Computed values

Formula, Symmetry, Case, Functional, Remark, Result, measured
Ga2 S1 Te2, Imm2, -, r²SCAN with spin–orbit coupling, -, "a-axis Seebeck coefficient αa (undoped, T = 900 K) -316 uV/K; intrinsic Seebeck coefficient along the b axis at 900 K -625 uV/K; intrinsic Scc(900 K) -60 uV/K", -
rock salt LaBi, -, no spin, r²SCAN, -, ρ 7.82 g/cm3; E_coh 4.42 eV per atom; D(EF) 0.066 per eV per atom, -
Zr4Co, I4/m, -, r²SCAN, -, mean-field ordering temperature 371 K; Weiss temperature θW 371 K; magnon band width 187 meV, -
Ba1 O2, Cmcm, -, HSE06+BSE, -, Eb^exc of the direct-exciton ground state 1.756 eV; RI at 589 nm (incl. excitons) 1.892, "Ba1 O2 (I4/mmm): refractive index 1.775 (at 589 nm, middle principal value)"
Hf4 Ir3 Ru1, I4/mmm, -, r²SCAN, -, mean interband ε″ (800–2500 nm) 49, -
Ir1 Ni1 Sb1, P4/nmm, -, r²SCAN, -, R(450 nm) 47 %; R(550 nm) 50 %; R(633 nm) 54 %; R(650 nm) 54 %, -
Ca1 Ge2 S3, I4/mmm, -, GGA-PBEsol, doubtful, "average high-frequency dielectric constant 20.46; n_avg (long-wavelength limit, mean over directions) 4.523", -
P5 Sc1, P2_1/m, -, r²SCAN+rVV10, -, bulk modulus 75 GPa, -
Cr2 Ni5 Rh5, C2/m, -, r²SCAN, -, spontaneous magnetization 0.004 T; spin polarization at EF -43 %, -
Ge3 Ti1, P2_1/m, -, r²SCAN, -, net magnetic moment μ 0.00 Bohr magnetons per atom, -
Fe4 Ti1 Y1, F-43m, -, r²SCAN with spin–orbit coupling, -, μ₀M_spin 0.89 T, -
C1 Mn1 N2, P6_3/mmc, -, GGA-PBEsol, not the ground state, isotropic shear modulus μ (Hill approximation) 31.30 GPa; Young's modulus (Voigt–Reuss–Hill average) 83.51 GPa; C11 108.5 GPa; C12 34.51 GPa; C13 63.02 GPa; C33 328.1 GPa, -
In2 Mg4 Sr1 Zn1, R-3m, -, r²SCAN, -, unscreened intraband plasma energy 4.16 eV; smallest principal value of unscreened ħω_p 2.87 eV; lowest plasmon energy 10.97 eV; plasmonic quality factor −ε1/ε2 at 633 nm 0.81; fraction of incident sunlight absorbed by an opaque specimen 26 %; visible transmittance T_vis at a film thickness of 10 nm 14 %, -
corundum-type Mg4Ta2O9, -, "+1.5% biaxial strain in the (0001) plane, other dimensions held", HSE, -, computed energy band gap 5.85 eV, -
CuNiP, F-43m, -, HSE, -, density of electronic states g(E) within roughly 0.2 eV on either side of the Fermi level 0.405 states/eV per atom; ⟨vF⟩ 9.198 10⁵ m/s, -
ordered In0.2Ga0.8P, I-4m2, -, GFN1-xTB (tight binding), -, lowest zone-center optical phonon frequency (negative if imaginary) 57.22 cm⁻¹, -
hexagonal La2O2S, P-3m1, -, "Meep, on r²SCAN+rVV10 with the gap of HSE06", -, extinction ratio of the wire grid at 193 nm 39.2 dB; wire-grid transmittance T at λ = 193 nm 20 %, -
AsI3, P-31m, -, r²SCAN shifted to the HSE06 gap with spin–orbit coupling, -, "computed absorption onset energy minus bandgap 0.09 eV; E_onset (direct absorption, α = 10/μm) 2.40 eV; direct absorption coefficient at 589 nm 0.00 per μm; photovoltaic efficiency limit of a 0.5 μm film from direct optical transitions 17.1 %", -
Ba6 Pt2 Rh1, Pnnm, -, r²SCAN, -, shear modulus 9 GPa; Young's modulus E 24 GPa, -
Bi2AuO5, P4/ncc, -, r²SCAN, -, σ_abs/V for a small spherical nanoparticle in water at λ = 400–700 nm 6.8 μm²/μm³; σ_abs/V for a small spherical nanoparticle in water at λ = 700–1350 nm 7.8 μm²/μm³, -
Cs2 Pd3 S6 U1, Fmmm, -, r²SCAN+rVV10, -, formation energy relative to the convex hull 0.0 meV atom⁻¹; E_coh 4.43 eV per atom; ρ 5.39 g/cm3; formation energy with SOC -1.152 eV per atom, -
wurtzite GaN, -, Mn substituting for Ga complexed with Li substituting for Ga (Mn_Ga–Li_Ga), HSE, -, (+/0) CTL above the VBM 0.42 eV; (+/0) CTL below the CBM 2.78 eV; (0/-) CTL above the VBM 1.25 eV; (0/-) CTL below the CBM 1.95 eV; (-/2-) CTL above the VBM 1.83 eV; (-/2-) CTL below the CBM 1.36 eV, -
Hf1 Sn1 Zr1, I4mm, on the lattice of HfNbSn, OFR2, -, density of electronic states g(E) within roughly 0.2 eV on either side of the Fermi level 0.556 states/eV per atom; ⟨vF⟩ 3.077 10⁵ m/s, -
Mn3 Te1, Cmcm, -, r²SCAN, -, ρ 6.64 g/cm3; formation energy ΔEcp relative to the most competing phases 179 meV atom⁻¹; E_coh 3.11 eV per atom; D(EF) 0.39 per eV per atom, -
(11-20) Mg1 Pb1 S1 Se1 surface, P-6m2, 10.0 Å film, PET-OMat-S (machine-learned potential), -, surface formation energy 0.36 J m-2, -
CdTa2Mo, P4/mmm, -, LDA, doubtful, density of electronic states g(E) within roughly 0.2 eV on either side of the Fermi level 0.370 states/eV per atom; ⟨vF⟩ 3.428 10⁵ m/s, -
Im-3m Ta(110) on I41/amd LuVO4(110), -, -, r²SCAN+rVV10, -, shortest interfacial contact distance 1.97 Å; interface dipole Δ -0.06 eV, -
Te4 Ti3, C2/m, -, r²SCAN+rVV10, -, Ti-3d N(EF) per eV per Ti atom 1.07; Te-5s N(EF) per eV per Te atom 0.004; Te-5p N(EF) per eV per Te atom 0.095, -
As2 La1 Zr1, R-3m, -, r²SCAN, -, phonon-limited basal-plane resistivity at 300 K 25.75 micro-ohm cm; c-axis resistivity due to electron-phonon scattering at 300 K 27.42 micro-ohm cm; e-ph coupling constant 0.343; electron mean free path (EMFP) at 300 K 6.741 nm, -
Fe3 Ru1 V4, P4/mmm, -, r²SCAN, -, bulk modulus 158 GPa, -
Al2 Ca1 Pd4 Zn1, R-3m, -, r²SCAN, -, "plasma frequency 5.55 eV; rms Fermi velocity ⟨v_F²⟩^(1/2) 7.32 ×10⁵ m/s; ρλ 12.7 ×10⁻¹⁶ Ω m²; lowest free-carrier plasma energy 4.47 eV; ωp,max 6.02 eV; product of resistivity and electron mean free path along the most favourable axis 11.0 ×10⁻¹⁶ Ω m²", -
F9 Mo1 Sn3, Cc, -, r²SCAN+U, -, avg. Bader charge (Sn) 1.60 e; avg. Bader charge (Mo) 2.19 e; avg. Bader charge (F) -0.78 e, -